Simulation summary

Q: What does r²SCAN give for Mo4InAlC2 [P-6m2]?
A: The interband ε2 (3 eV) is 18 and the interband ε2 (5 eV) is 11.

Task: estimate the r²SCAN result for CeCo2P2 [I4/mmm].
Answer: interband ε2 (0.5 eV) 23, interband ε2 (0.75 eV) 32, interband ε2 (1 eV) 40, interband ε2 (1.25 eV) 36, interband ε2 (1.5 eV) 28 and interband ε2 (2 eV) 26